DFT results

Within HSE06, La18InSn4VO36 [P3, trigonal] is found to have a calculated band gap with SOC of 1.35 eV.
Pd3Sb [Pmmn, orthorhombic] was studied in r²SCAN, where its DOS at E_F equals 0.51 per eV per atom.
Within r²SCAN, Ca2RuZnN [P4/mmm, tetragonal] is found to have a ΔH_f of -0.50 eV atom⁻¹.
Holes in Ag3InGa2Se6 [I-4, tetragonal] was studied in r2SCAN + SOC (remark: The undoped crystal's own electrons and holes change the coefficient by 10 μV/K or more up to 10¹⁹ per cm³ at 900 K, and the second set's often at heavier doping and lower temperature too. Those values, of which some even have their sign reversed, hang on the gap, and on giving electrons and holes the same relaxation time. r2SCAN usually makes a gap too narrow. HSE06 gives these bands a gap of 1.21 eV), where its Seebeck coefficient at 600 K and a carrier concentration of 1e+18 cm⁻³ equals 594 μV K⁻¹, its Seebeck coefficient at 600 K and a carrier concentration of 1e+19 cm⁻³ equals 403 μV K⁻¹, its Seebeck coefficient at 600 K and a carrier concentration of 1e+20 cm⁻³ equals 224 μV K⁻¹ and its Seebeck coefficient at 600 K and a carrier concentration of 1e+21 cm⁻³ equals 92 μV K⁻¹.
Within r2SCAN+rVV10, a V3B2(100) (P4/mbm)/InGaZnO4(11-20) (R3m) junction (remark: this method failed a lab check: work of separation) is found to have a W_sep of 3.41 J/m2.
Gd4C2Br3 [Pnma, orthorhombic] was studied in r²SCAN, where its average imaginary part of the interband relative permittivity (800–2500 nm) equals 2.3.
Within DD-r2SCANH with spin-orbit coupling, CuGaSiTe4 [I-4, tetragonal] is found to have a calculated E_g of 1.25 eV.
Within PBEsol+D3, C5H5BrClN [Pca21] (remark: doubtful) is found to have a conduction-band effective mass of 4.93 m0.
Within r2SCAN+U, Mn2O(PO4) [C2/c, monoclinic] is found to have a maximum integrated spin magnetization within an atomic sphere of 4.13 μ_B and an E(best non-AM order) − E(best AM order) of -14 meV per magnetic atom.
Within r²SCAN, Ca2PdPt2 [Immm] is found to have a Pd NQCC (absolute value) of 95.1 MHz and a highest Pd NQR frequency of 25.8 MHz.
AgIr2Sn2 [P-3m1, trigonal] was studied in PBEsol, where its lowest zone-centre optic mode frequency (negative when imaginary) equals 72.59 cm-1, its phonon-induced electrical resistivity parallel to the basal plane at 300 K equals 12.45 μΩ cm, its c-axis electron-phonon resistivity at 300 K equals 28.73 μΩ cm, its electron-phonon coupling strength λ equals 0.459 and its electronic mean free path ℓ at 300 K equals 7.942 nm.
BaMoSbO6 [P312, trigonal] was studied in r2SCAN+U, where its average phonon frequency of the Ba atoms equals 83 cm-1, its average phonon frequency of the Mo atoms equals 261 cm-1, its average phonon frequency of the Sb atoms equals 227 cm-1 and its average phonon frequency of the O atoms equals 436 cm-1.
Within r²SCAN, ScMg2ZrCu2Au2 [P-4m2, tetragonal] is found to have an interband ε_2 at 3 eV of 8.6 and an interband ε_2 at 5 eV of 8.8.
Within a learned potential, melt-quenched amorphous Al16.9Si11.7Sc6La3O62.3 is found to have a mass density ρ_m of 3.135 g/cm³, an atom density of 76.359 atoms/nm³ and a mean coordination of the cations of 4.657.
Within r²SCAN, Hf4Ru5In [P4/mmm, tetragonal] is found to have a Hf 5d contribution to N(E_F) in states per eV per Hf atom of 0.11, a Ru 4d contribution to N(E_F) in states per eV per Ru atom of 0.18, an In 5s contribution to N(E_F) in states per eV per In atom of 0.005 and an In 5p contribution to N(E_F) in states per eV per In atom of 0.18.
TiNb4 [I4/m, tetragonal] was studied in linear response in r2SCAN, where its electron-phonon mass enhancement parameter λ equals 1.65.